First-principles data

| Formula | Space group | System | Method | Remark | Result |
|---|---|---|---|---|---|
| cubic tantalum(IV) carbide | - | Ir-for-Ta substitution (Ir_{Ta}), substitution level 1/16 | AM05 | - | N(E) within ~0.4 eV of EF 0.356 states/eV per atom |
| HfTiMoCu | #99 | neutral Hf vacancy (V_{Hf}), supercell size: 32 atoms | HSE | - | N(E) within ~0.4 eV of EF 0.711 states/eV per atom |
| CrTiWN₃ | #156 | - | r²SCAN-L | - | N(E) within ~0.4 eV of EF 0.544 states/eV per atom |
| MnCu₄ZnAl₂ | #123 | Cd-for-Al substitution (Cd_{Al}) (next to 8 Cu and 4 Mn), substitution level 1/8 | optPBE-vdW | - | N(E) within ~0.4 eV of EF 0.394 states/eV per atom; spin polarization near EF -24.48 %; total spin magnetic moment of the cell 12.85 μ_B; max. atomic spin moment ms 3.196 μ_B |
| Ag₄Al₃GaTe₈ | #8 | -4.5% strain along [001], no Poisson relaxation | AM05 | - | N(E) within ~0.4 eV of EF 0.093 states/eV per atom |
| LaFe₄Al₈ | #139 | without spin polarization | OFR2 | - | N(E) within ~0.4 eV of EF 0.980 states/eV per atom |
| CoNiCuSn | #6 | 2:2 superlattice | SOGGA | - | N(E) within ~0.4 eV of EF 0.862 states/eV per atom; spin polarization near EF -9.41 %; max. atomic spin moment ms 0.733 μ_B |
| SrCaN₂H | #2 | - | r²SCAN+SOC | - | N(E) within ~0.4 eV of EF 0.355 states/eV per atom |
| La4SnSbSe2 | P2/m | - | AM05 | doubtful | N(E) within ~0.4 eV of EF 0.381 states/eV per atom |
| FeGaGe | #129 | - | HISS | - | N(E) within ~0.4 eV of EF 0.264 states/eV per atom; maximum zone-centre vibrational frequency of the computational cell 340.4 cm-1 |
| Nb9Pd25Ge2 | Immm | middle pair | GGA-PBEsol | - | N(E) within ~0.4 eV of EF 0.514 states/eV per atom; pair binding energy (negative = bound) 0.107 eV |
| SrLaAg₂Ge₂ | #164 | neutral Sr vacancy (V_{Sr}), supercell size: 24 atoms | BLYP | - | N(E) within ~0.4 eV of EF 0.735 states/eV per atom |
| ZrRuCoGa | P-42m | - | GGA-PBEsol | - | N(E) within ~0.4 eV of EF 0.381 states/eV per atom; spin polarization near EF 1.24 %; total energy with respect to the F4̄3m-ordered phase -2.851 meV/atom |
| BaPdAgBi2 | P4/nmm | - | v2-sregTM | - | N(E) within ~0.4 eV of EF 0.385 states/eV per atom |
| Ti₅Nb₃C₄ | #8 | neutral C vacancy (V_{C}) (site 3 of 3), supercell size: 24 atoms | r²SCAN+rVV10 | - | N(E) within ~0.4 eV of EF 0.653 states/eV per atom |
| MnPd₄Ag | #2 | using the MnPd₄Cu cell parameters | HSE12s | - | N(E) within ~0.4 eV of EF 0.300 states/eV per atom; max. atomic spin moment ms 4.516 μ_B |